We ran DFT-LDA on MgZrIrCu (space group F-43m) and found that its average DOS within approximately ±0.2 eV of the Fermi level is 0.641 states/eV per atom and its mean Fermi velocity ⟨v_F⟩ is 4.203 10⁵ m/s.
When Ag2SnSbSe4 (space group P2/m) (constrained to the Ag2SnSbTe4 lattice) is calculated with DFT (PBEsol), the average DOS within approximately ±0.2 eV of the Fermi level is 0.279 states/eV per atom.
When a slab model of the (100) surface of Y-Hf-Ga compound Y2HfGa2 (about 14 Å thick, orientation given in the ordered crystal's axes, with indium in place of the outermost gallium) is calculated with DFT (PBEsol), the average DOS within approximately ±0.2 eV of the Fermi level is 1.127 states/eV per atom.
When ZrNbV2N4 (space group P4/mmm) is calculated with DFT (r2SCAN), the average DOS within approximately ±0.2 eV of the Fermi level is 0.503 states/eV per atom, the spin polarization near E_F is 40.69 % and the max. atomic spin moment m_s is 1.882 μ_B.